formula & symmetry & case & theory & κ$_{l}$,avg (300 K, BTE, r2SCAN, mass of one element modified) [W/(m·K)] & lattice thermal conductivity along the most conductive direction at room temperature (BTE, r2SCAN, atomic mass of one element changed) [W/(m·K)] & lattice thermal conductivity along the least conductive direction at room temperature (BTE, r2SCAN, one element's atomic mass modified) [W/(m·K)] & ratio of κ$_{ph}$ along the most conductive direction to that along the least conductive at room temperature with one element assigned a different mass (Boltzmann transport, r²SCAN meta-GGA) & direction-averaged κ$_{L}$ at room temperature without isotope scattering (r2SCAN phonon BTE, modified atomic mass for one element) [W/(m·K)] & r²SCAN BTE mode-averaged phonon linewidth normalized by frequency at room temperature with mass substitution on one element [%] \\
\hline
NaMg$_{4}$(AsO$_{4}$)$_{3}$ & I$\bar{4}$2d & temperature: 300, mass of: As, mass: 50.9 & Boltzmann equation in r2SCAN, with As's mass set to 50.9 & 6.07 & 6.80 & 4.60 & 1.48 & 6.08 & 1.4 \\
Cu$_{2}$BeSiS$_{4}$ & I$\bar{4}$2m & temperature: 300, mass of: Be, mass: 65.4 & Boltzmann equation in r2SCAN, with Be's mass set to 65.4 & 9.89 & 10.04 & 9.60 & 1.04 & 9.96 & 2.0 \\